Ho2VO4(PO4) in I-4m2, (100) surface
functional: HSE06, as a correction to r2SCAN
remark: 4f levels left out
surface ionisation energy by HSE06: 8.74 eV
surface electron affinity by HSE06: 4.06 eV

In5Ga2ScN8 in P3m1
functional: PBE0
computed band gap: 1.95 eV